According to GGA-PBEsol, tetragonal Sr₂SnZrO₆ in I4/m has a volume of the unit cell (Z = 2) of 269.3 Å³ and a volume per atom of 13.46 Å³.

According to r2SCAN+D3(BJ)-ATM, monoclinic GaAl₃PSb₂As in Pm has a volume of the unit cell of 199.4 Å³, a number of formula units Z of 1 and a volume per atom of 24.93 Å³.

At the PET-OMat-S (machine-learned potential) level, orthorhombic Ti₆W₅Al in Immm shows a volume of the conventional unit cell (Z = 2) of 386.5 Å³ and a volume per atom of 16.11 Å³.

At the GGA-PBEsol level, Mo₂Co₃Si Laves phase shows a conventional cell volume (12 atoms) of 140.5 Å³ and a volume per atom of 11.71 Å³.

At the r2SCAN+rVV10 level, trigonal TlPbBi in P3m1 shows a unit-cell volume of 92.16 Å³, a number of atoms in the cell of 3 and a volume per atom of 30.72 Å³.

According to GGA-PBEsol, TlAlNAs in R3m has a unit-cell volume (hexagonal axes) of 442.9 Å³ and a number of atoms in the cell of 24.

At the r²SCAN level, cubic NiCuSb in F-43m shows a cell volume (12 atoms) of 193.0 Å³.

At the PET-OMat-S (machine-learned potential) level, tetragonal Ge₂SiN₄ in I-42d shows a conventional cell volume (Z = 4) of 307.6 Å³.

At the MACE-MPA-0 (machine-learned potential) level, monoclinic NaH₂PO₃Te in Cm (remark: doubtful: it relaxed to a cell whose proportions differ from the given one's by over 8%) shows a unit cell volume (Z = 2) of 263.1 Å³.

At the LDA level, tetragonal Cs₂SnBrI₅ in I4mm shows a unit cell volume (18 atoms) of 698.3 Å³.

At the LDA level, orthorhombic CaSn in Cmcm shows a volume of the unit cell of 225.1 Å³, a number of formula units Z of 4 and a volume per atom of 28.14 Å³.

According to PET-MAD-S 1.6 (machine-learned potential), tetragonal ZrTiPd₂Cu₂Al₂ in P-4m2 has a unit cell volume of 120.2 Å³ and a number of formula units Z of 1.